Calculated properties

Q: What does CHGNet 0.3.0 (machine-learned potential) give for monoclinic Sn3WO8 (P2, No. 3)?
A: The unit cell volume (12 atoms) is 158.4 Å³.

Task: estimate the PBEsol result for Y2Pt10In3Ga (Amm2).
Answer: unit-cell volume 535.7 Å³ and number of formula units Z 2

Q: What does r2SCAN give for hexagonal MgLi5 (P-62m, No. 189)?
A: The volume of the unit cell is 121.6 Å³ and the number of formula units Z is 1.

Task: estimate the r2SCAN+rVV10 result for Lu2CdTe4 (Fd-3m).
Answer: cell volume V (Z = 8) 1888 Å³ and volume per atom 33.71 Å³

Task: estimate the HSE06 result for orthorhombic La2PtSn3 (Imm2, No. 44).
Answer: conventional cell volume (12 atoms) 336.0 Å³

Task: estimate the vdW-DF2 result for rhombohedral MgCd4SSe4 (R3m, No. 160).
Answer: unit cell volume (hexagonal axes) 913.9 Å³ and number of formula units Z 3

Q: What does rSCAN give for trigonal Ba3SSe2 (P-3m1, No. 164)?
A: The conventional cell volume is 214.0 Å³ and the number of atoms in the cell is 6.

Task: estimate the Stillinger-Weber (force field) result for rhombohedral Hg2Cd5S6Te (R3m, No. 160).
Answer: unit cell volume (hexagonal axes) 1095 Å³, number of formula units Z 3 and volume per atom 26.07 Å³

Task: estimate the r2SCAN result for cubic Rb4HgGa12Sb6P4 (I-43m, No. 217).
Answer: cell volume V (54 atoms) 1351 Å³ and volume per atom 25.01 Å³

Q: What does LDA give for Cr2S3 (R-3)?
A: The unit cell volume (hexagonal axes, 30 atoms) is 444.8 Å³.

Q: What does PET-MAD-S 1.6 (machine-learned potential) give for wurtzite tin monocarbide?
A: The volume of the unit cell is 64.27 Å³ and the number of formula units Z is 2.

Q: What does r2SCAN+rVV10 give for orthorhombic ThI2Br2 (Imma, No. 74)?
A: The unit-cell volume (20 atoms) is 722.4 Å³.

Q: What does PET-MAD-S 1.6+D3(BJ) (machine-learned potential) give for willemite-II trisilicon tetranitride (I-43d, No. 220)?
A: The volume of the conventional unit cell is 265.4 Å³ and the number of atoms in the cell is 28.

Task: estimate the optB86b-vdW result for hexagonal SrAg3Ga2 (P6/mmm, No. 191).
Answer: cell volume 124.7 Å³ and number of atoms in the cell 6

Q: What does SevenNet-l3i5+D3(BJ) (machine-learned potential) give for monoclinic C14Cl8S2 (P21/c, No. 14)?
A: The volume of the unit cell (Z = 2) is 813.4 Å³.

Task: estimate the r2SCAN-L result for tetragonal BaSr2SnC (P4/mmm, No. 123).
Answer: volume of the conventional unit cell (5 atoms) 158.7 Å³ and volume per atom 31.75 Å³

Task: estimate the PBEsol result for TaNb5 (Cmmm).
Answer: unit cell volume (12 atoms) 210.5 Å³

Q: What does LDA give for orthorhombic Cd5S2Se2Te (Imm2, No. 44)?
A: The cell volume is 546.7 Å³ and the number of formula units Z is 2.

Task: estimate the revPBE result for orthorhombic Li2AuAlN2 (Pmn21, No. 31).
Answer: unit-cell volume (12 atoms) 148.5 Å³

Q: What does PBE give for triclinic Ca2Hf5O12 (P-1, No. 2)?
A: The volume of the conventional unit cell is 243.6 Å³, the number of atoms in the cell is 19 and the volume per atom is 12.82 Å³.

Q: What does PBEsol give for BeTiB (P-6m2)?
A: The cell volume V (Z = 1) is 28.87 Å³.

Q: What does SevenNet-0 (machine-learned potential) give for CsCl-type YCu?
A: The cell volume V (2 atoms) is 42.07 Å³.

Q: What does r2SCAN give for orthorhombic Sr4Cd3Ga (Pmm2, No. 25)?
A: The unit cell volume is 273.2 Å³ and the number of atoms in the cell is 8.

Q: What does HSE06 give for cubic tetramanganese nitride (Pm-3m, No. 221) (remark: doubtful)?
A: The unit cell volume is 67.68 Å³ and the number of atoms in the cell is 5.

Q: What does PET-MAD-S 1.6 (machine-learned potential) give for Cs2ZnI3Cl (Immm)?
A: The unit-cell volume (14 atoms) is 569.6 Å³ and the volume per atom is 40.68 Å³.

Q: What does PBE give for Y2C electride (R-3m)?
A: The volume of the conventional unit cell (hexagonal axes, Z = 3) is 207.4 Å³ and the volume per atom is 23.04 Å³.

Task: estimate the r2SCAN+rVV10 result for monoclinic ZnZrNb2O8 (P2, No. 3).
Answer: cell volume 138.5 Å³ and number of atoms in the cell 12

Q: What does HSE06 give for tetragonal Rb2Mg2H4ClF (I4/mmm, No. 139)?
A: The unit cell volume (20 atoms) is 323.1 Å³.

Task: estimate the r2SCAN result for Ag3Hg2In (P-3m1).
Answer: unit cell volume (24 atoms) 482.6 Å³ and volume per atom 20.11 Å³

Task: estimate the MACE-MPA-0 (machine-learned potential) result for tetragonal ordered Zr0.5Ti0.5O2 (P-4m2, No. 115).
Answer: volume of the unit cell 66.38 Å³ and number of atoms in the cell 6

Task: estimate the PET-OMat-S (machine-learned potential) result for hexagonal Ni2InSb (P-6m2, No. 187).
Answer: cell volume V (Z = 1) 69.72 Å³

Q: What does r2SCAN give for monoclinic NaMnTe2 (Pc, No. 7)?
A: The unit cell volume (8 atoms) is 247.0 Å³ and the volume per atom is 30.87 Å³.